DFT results

formula & symmetry & theory & result & expt. \\
\hline
AmBr$_6$CuFr$_2$ & #225 & r²SCAN+rVV10 & energy above hull 3 meV/atom; states at Fermi level 0.41 per eV per atom; unenhanced Sommerfeld coefficient 9.6 mJ/(mol K²); density 6.11 g/cm³; formation energy with spin-orbit coupling -1.643 eV/atom & - \\
Al$_2$Ca$_8$Ga & #12 & DFT (r2SCAN) & energy above hull 4 meV/atom; cohesive energy 2.66 eV/atom; states at Fermi level 0.29 per eV per atom; unenhanced Sommerfeld coefficient 7.5 mJ/(mol K²); density 2.11 g/cm³ & - \\
NpRhSe$_3$Tl & #63 & r²SCAN+rVV10 & energy above hull 125 meV/atom; cohesive energy 4.46 eV/atom; states at Fermi level 0.49 per eV per atom; unenhanced Sommerfeld coefficient 6.96 mJ/(mol K²); density 8.66 g/cm³; formation energy with spin-orbit coupling -0.901 eV/atom & - \\
HfIrScZn & #216 & DFT (r2SCAN) & energy above hull 49 meV/atom; cohesive energy 5.45 eV/atom; states at Fermi level 0.39 per eV per atom; unenhanced Sommerfeld coefficient 3.64 mJ/(mol K²); density 11.42 g/cm³; formation energy with spin-orbit coupling -0.710 eV/atom & - \\
Sn$_4$SbTe$_2$S & P2/m & r²SCAN+rVV10 & energy above hull 68 meV/atom; cohesive energy 3.30 eV/atom; states at Fermi level 0.38 per eV per atom; unenhanced Sommerfeld coefficient 7.20 mJ/(mol K²); density 6.40 g/cm³; formation energy with spin-orbit coupling -0.198 eV/atom & - \\
MnRhTe & #216 & DFT (r2SCAN) & energy above hull 31 meV/atom; cohesive energy 4.10 eV/atom; states at Fermi level 0.43 per eV per atom; unenhanced Sommerfeld coefficient 3.06 mJ/(mol K²); density 8.20 g/cm³; formation energy with spin-orbit coupling -0.439 eV/atom & - \\
AcS & #225 & r²SCAN+rVV10 & energy above hull 0.0 meV/atom; cohesive energy 5.79 eV/atom; states at Fermi level 0.53 per eV per atom; unenhanced Sommerfeld coefficient 2.48 mJ/(mol K²); density 7.68 g/cm³; formation energy with spin-orbit coupling -2.320 eV/atom & - \\
AuCa$_6$Ga$_5$ & #65 & DFT (r2SCAN) & energy above hull 56 meV/atom; cohesive energy 3.04 eV/atom; states at Fermi level 0.49 per eV per atom; unenhanced Sommerfeld coefficient 14.0 mJ/(mol K²); density 4.50 g/cm³; formation energy with spin-orbit coupling -0.532 eV/atom & - \\
Mn$_{11}$TiZr & #8 & DFT (r2SCAN) & energy above hull 72 meV/atom; cohesive energy 3.52 eV/atom; states at Fermi level 0.47 per eV per atom; unenhanced Sommerfeld coefficient 14.3 mJ/(mol K²); density 6.24 g/cm³ & - \\
Al$_8$Ga$_2$Pd & #12 & DFT (r2SCAN) & energy above hull 100 meV/atom; cohesive energy 3.60 eV/atom; states at Fermi level 0.33 per eV per atom; unenhanced Sommerfeld coefficient 8.6 mJ/(mol K²); density 4.41 g/cm³ & - \\
BaMg$_2$Pd & #63 & DFT (r2SCAN) & energy above hull 0.0 meV/atom; cohesive energy 2.82 eV/atom; states at Fermi level 0.60 per eV per atom; unenhanced Sommerfeld coefficient 5.64 mJ/(mol K²); density 4.43 g/cm³ & - \\
pentlandite nonacobalt octasulfide (Co9S8) & - & DFT (r2SCAN) & energy above hull 50 meV/atom; cohesive energy 4.32 eV/atom; states at Fermi level 0.30 per eV per atom; unenhanced Sommerfeld coefficient 11.9 mJ/(mol K²); density 5.68 g/cm³ & cohesive energy = 4.23 eV per atom, density = 5.34 g/cm³ (pentlandite, X-ray cell) \\
Ba$_2$La$_3$Se$_6$ & #12 & r²SCAN+rVV10 & energy above hull 62 meV/atom; cohesive energy 5.33 eV/atom; states at Fermi level 0.32 per eV per atom; unenhanced Sommerfeld coefficient 8.4 mJ/(mol K²); density 5.17 g/cm³ & - \\
MnSeTe & #216 & DFT (r2SCAN) & energy above hull 83 meV/atom; cohesive energy 3.22 eV/atom; states at Fermi level 0.15 per eV per atom; unenhanced Sommerfeld coefficient 1.08 mJ/(mol K²); density 5.85 g/cm³; formation energy with spin-orbit coupling -0.545 eV/atom & - \\
Sr$_3$YZn$_4$ & #123 & DFT (r2SCAN) & energy above hull 69 meV/atom; cohesive energy 2.14 eV/atom; states at Fermi level 0.64 per eV per atom; unenhanced Sommerfeld coefficient 12.16 mJ/(mol K²); density 4.66 g/cm³ & - \\
Y2BiOsO8 & Cmmm & DFT (r2SCAN) & energy above hull 73 meV/atom; cohesive energy 5.68 eV/atom; states at Fermi level 0.35 per eV per atom; unenhanced Sommerfeld coefficient 10.0 mJ/(mol K²); density 6.97 g/cm³; formation energy with spin-orbit coupling -2.198 eV/atom & - \\
IrNi$_3$ & #166 & DFT (r2SCAN) & energy above hull 73 meV/atom; cohesive energy 5.21 eV/atom; states at Fermi level 1.22 per eV per atom; unenhanced Sommerfeld coefficient 11.48 mJ/(mol K²); density 12.91 g/cm³; formation energy with spin-orbit coupling 0.055 eV/atom & - \\
Pt$_5$ScZn$_4$ & #123 & DFT (r2SCAN) & energy above hull 55 meV/atom; cohesive energy 4.59 eV/atom; states at Fermi level 0.30 per eV per atom; unenhanced Sommerfeld coefficient 7.1 mJ/(mol K²); density 14.45 g/cm³; formation energy with spin-orbit coupling -0.723 eV/atom & - \\
Cu$_2$PtSi & #44 & DFT (r2SCAN) & energy above hull 81 meV/atom; cohesive energy 4.80 eV/atom; states at Fermi level 0.38 per eV per atom; unenhanced Sommerfeld coefficient 3.56 mJ/(mol K²); density 11.52 g/cm³; formation energy with spin-orbit coupling -0.255 eV/atom & - \\
IrS$_6$Ti$_3$ & #148 & DFT (r2SCAN) & energy above hull 20 meV/atom; cohesive energy 5.23 eV/atom; states at Fermi level 0.48 per eV per atom; unenhanced Sommerfeld coefficient 11.2 mJ/(mol K²); density 5.12 g/cm³; formation energy with spin-orbit coupling -1.336 eV/atom & - \\
V2PdPt3 & Cmmm & DFT (r2SCAN) & energy above hull 41 meV/atom; cohesive energy 5.60 eV/atom; states at Fermi level 0.90 per eV per atom; unenhanced Sommerfeld coefficient 12.72 mJ/(mol K²); density 15.01 g/cm³; formation energy with spin-orbit coupling -0.506 eV/atom & - \\
P$_7$Ru$_{12}$Sc$_2$ & #174 & DFT (r2SCAN) & energy above hull 0.0 meV/atom; cohesive energy 5.90 eV/atom; states at Fermi level 0.48 per eV per atom; unenhanced Sommerfeld coefficient 23.5 mJ/(mol K²); density 8.68 g/cm³ & - \\
Sr2PdAg3 & Pmm2 & DFT (r2SCAN) & energy above hull 33 meV/atom; cohesive energy 3.06 eV/atom; states at Fermi level 0.36 per eV per atom; unenhanced Sommerfeld coefficient 5.10 mJ/(mol K²); density 6.49 g/cm³ & - \\
Fe3Rh4Sn & P4/mmm & DFT (r2SCAN) & energy above hull 34 meV/atom; cohesive energy 5.15 eV/atom; states at Fermi level 0.35 per eV per atom; unenhanced Sommerfeld coefficient 6.64 mJ/(mol K²); density 10.29 g/cm³; formation energy with spin-orbit coupling -0.272 eV/atom & - \\
Al$_4$MnPd$_3$ & #123 & DFT (r2SCAN) & energy above hull 41 meV/atom; cohesive energy 4.47 eV/atom; states at Fermi level 0.34 per eV per atom; unenhanced Sommerfeld coefficient 6.32 mJ/(mol K²); density 7.06 g/cm³ & - \\
AlCe$_3$CrS$_7$ & #173 & DFT (r2SCAN) & energy above hull 0.0 meV/atom; cohesive energy 5.26 eV/atom; states at Fermi level 0.10 per eV per atom; unenhanced Sommerfeld coefficient 2.9 mJ/(mol K²); density 4.45 g/cm³ & - \\
Mo$_2$Nb$_4$W$_3$ & #164 & DFT (r2SCAN) & energy above hull 1 meV/atom; cohesive energy 6.86 eV/atom; states at Fermi level 0.50 per eV per atom; unenhanced Sommerfeld coefficient 10.62 mJ/(mol K²); density 12.36 g/cm³; formation energy with spin-orbit coupling -0.083 eV/atom & - \\
Fe2MnAl & I4mm & DFT (r2SCAN) & energy above hull 80 meV/atom; cohesive energy 4.14 eV/atom; states at Fermi level 0.73 per eV per atom; unenhanced Sommerfeld coefficient 6.88 mJ/(mol K²); density 6.35 g/cm³ & - \\
BaCuGeSi$_2$Sr & #69 & DFT (r2SCAN) & energy above hull 19 meV/atom; cohesive energy 4.03 eV/atom; states at Fermi level 0.16 per eV per atom; unenhanced Sommerfeld coefficient 2.28 mJ/(mol K²); density 4.73 g/cm³ & - \\
AgHfSc & #63 & DFT (r2SCAN) & energy above hull 55 meV/atom; cohesive energy 4.54 eV/atom; states at Fermi level 0.79 per eV per atom; unenhanced Sommerfeld coefficient 5.61 mJ/(mol K²); density 8.87 g/cm³; formation energy with spin-orbit coupling -0.124 eV/atom & - \\
NSSc$_2$ & #194 & DFT (r2SCAN) & energy above hull 36 meV/atom; cohesive energy 6.07 eV/atom; states at Fermi level 0.42 per eV per atom; unenhanced Sommerfeld coefficient 3.92 mJ/(mol K²); density 3.93 g/cm³ & - \\
TaAlB4 & Immm & DFT (r2SCAN) & energy above hull 58 meV/atom; cohesive energy 6.42 eV/atom; states at Fermi level 0.15 per eV per atom; unenhanced Sommerfeld coefficient 2.16 mJ/(mol K²); density 7.86 g/cm³; formation energy with spin-orbit coupling -0.367 eV/atom & - \\